- K$_{2}$Nd$_{2}$IrO$_{7}$ (No. 167): r2SCAN and HSE06 position of the strongest infrared absorption band 374 cm^-1, maximum IR mode intensity 2650 km/mol, total infrared absorption intensity 9717 km/mol, maximum polar LO phonon wavenumber 695 cm^-1
- LiLa$_{4}$CoO$_{8}$ (No. 65): r2SCAN+U and HSE06 position of the strongest infrared absorption band 284 cm^-1, maximum IR mode intensity 2449 km/mol, total infrared absorption intensity 11909 km/mol, maximum polar LO phonon wavenumber 724 cm^-1
- C$_{12}$H$_{24}$INaO$_{6}$ (No. 148): r2SCAN+rVV10 and r2SCAN position of the strongest infrared absorption band 1110 cm^-1, maximum IR mode intensity 516 km/mol, total infrared absorption intensity 3699 km/mol, maximum polar LO phonon wavenumber 3118 cm^-1
- strontium hexaaluminate (SrAl$_{12}$O$_{19}$) (No. 186): r2SCAN meta-GGA position of the strongest infrared absorption band 626 cm^-1, maximum IR mode intensity 3376 km/mol, total infrared absorption intensity 24961 km/mol, maximum polar LO phonon wavenumber 914 cm^-1
- SrFeTi(PO4)3 (R3c): r2SCAN+U and HSE06 position of the strongest infrared absorption band 928 cm^-1, maximum IR mode intensity 3161 km/mol, total infrared absorption intensity 22271 km/mol, maximum polar LO phonon wavenumber 1243 cm^-1
- KLaPdO$_{3}$ (No. 12): r2SCAN meta-GGA position of the strongest infrared absorption band 607 cm^-1, maximum IR mode intensity 1120 km/mol, total infrared absorption intensity 3967 km/mol, maximum polar LO phonon wavenumber 689 cm^-1
- manganese(IV) selenite (Mn(SeO$_{3}$)$_{2}$) (No. 14): r2SCAN+U and HSE06 position of the strongest infrared absorption band 627 cm^-1, maximum IR mode intensity 1591 km/mol, total infrared absorption intensity 9281 km/mol, maximum polar LO phonon wavenumber 824 cm^-1
- YMnF$_{7}$ (No. 14): r2SCAN+U and HSE06 position of the strongest infrared absorption band 608 cm^-1, maximum IR mode intensity 755 km/mol, total infrared absorption intensity 3684 km/mol, maximum polar LO phonon wavenumber 729 cm^-1
- BS$_{2}$F$_{3}$ (No. 15): r2SCAN+rVV10 and r2SCAN position of the strongest infrared absorption band 1460 cm^-1, maximum IR mode intensity 741 km/mol, total infrared absorption intensity 1721 km/mol, maximum polar LO phonon wavenumber 1513 cm^-1
- Y7ScO12 (C2/c): r2SCAN meta-GGA position of the strongest infrared absorption band 345 cm^-1, maximum IR mode intensity 2533 km/mol, total infrared absorption intensity 17403 km/mol, maximum polar LO phonon wavenumber 630 cm^-1
- Na$_{2}$ZnS$_{2}$ (No. 72): r2SCAN meta-GGA position of the strongest infrared absorption band 211 cm^-1, maximum IR mode intensity 371 km/mol, total infrared absorption intensity 1243 km/mol, maximum polar LO phonon wavenumber 333 cm^-1
- CsPrS$_{2}$ (No. 194): r2SCAN+rVV10 and r2SCAN position of the strongest infrared absorption band 166 cm^-1, maximum IR mode intensity 1232 km/mol, total infrared absorption intensity 1568 km/mol, maximum polar LO phonon wavenumber 281 cm^-1
- HgGeSe (No. 31): r2SCAN+rVV10 and r2SCAN position of the strongest infrared absorption band 158 cm^-1, maximum IR mode intensity 268 km/mol, total infrared absorption intensity 595 km/mol, maximum polar LO phonon wavenumber 236 cm^-1
- CdGa4As4Se (R3m): r2SCAN meta-GGA position of the strongest infrared absorption band 261 cm^-1, maximum IR mode intensity 847 km/mol, total infrared absorption intensity 1934 km/mol, maximum polar LO phonon wavenumber 280 cm^-1
- GaS (R-3m): r2SCAN+rVV10 and r2SCAN position of the strongest infrared absorption band 293 cm^-1, maximum IR mode intensity 470 km/mol, total infrared absorption intensity 512 km/mol, maximum polar LO phonon wavenumber 360 cm^-1
- MgZn$_{2}$CrN$_{4}$ (No. 31): r2SCAN meta-GGA position of the strongest infrared absorption band 738 cm^-1, maximum IR mode intensity 2565 km/mol, total infrared absorption intensity 9924 km/mol, maximum polar LO phonon wavenumber 869 cm^-1
- MgCd$_{3}$S$_{4}$ (No. 215): r2SCAN+rVV10 and r2SCAN position of the strongest infrared absorption band 251 cm^-1, maximum IR mode intensity 1347 km/mol, total infrared absorption intensity 2382 km/mol, maximum polar LO phonon wavenumber 369 cm^-1
- MnVO$_{4}$ (No. 74): r2SCAN+U and HSE06 position of the strongest infrared absorption band 599 cm^-1, maximum IR mode intensity 1660 km/mol, total infrared absorption intensity 7895 km/mol, maximum polar LO phonon wavenumber 911 cm^-1
- Mg$_{3}$(BO$_{3}$)(OH)$_{3}$ (No. 176): r2SCAN meta-GGA position of the strongest infrared absorption band 1217 cm^-1, maximum IR mode intensity 1998 km/mol, total infrared absorption intensity 7084 km/mol, maximum polar LO phonon wavenumber 3806 cm^-1
- Lu$_{2}$MoO$_{6}$ (No. 121): r2SCAN meta-GGA position of the strongest infrared absorption band 801 cm^-1, maximum IR mode intensity 2835 km/mol, total infrared absorption intensity 7643 km/mol, maximum polar LO phonon wavenumber 987 cm^-1
- Ca$_{3}$MnO$_{4}$ (No. 12): r2SCAN+U and HSE06 position of the strongest infrared absorption band 275 cm^-1, maximum IR mode intensity 1201 km/mol, total infrared absorption intensity 5548 km/mol, maximum polar LO phonon wavenumber 580 cm^-1
- SrMn$_{3}$(PO$_{4}$)$_{3}$ (No. 74): r2SCAN+U and PBEsol+U position of the strongest infrared absorption band 841 cm^-1, maximum IR mode intensity 3762 km/mol, total infrared absorption intensity 15401 km/mol, maximum polar LO phonon wavenumber 1164 cm^-1
- Nb$_{12}$MoO$_{33}$ (No. 1): r2SCAN meta-GGA position of the strongest infrared absorption band 737 cm^-1, maximum IR mode intensity 14051 km/mol, total infrared absorption intensity 107919 km/mol, maximum polar LO phonon wavenumber 1009 cm^-1
- Sr$_{2}$DyMoO$_{6}$ (No. 14): r2SCAN+U and HSE06 position of the strongest infrared absorption band 530 cm^-1, maximum IR mode intensity 1579 km/mol, total infrared absorption intensity 12138 km/mol, maximum polar LO phonon wavenumber 730 cm^-1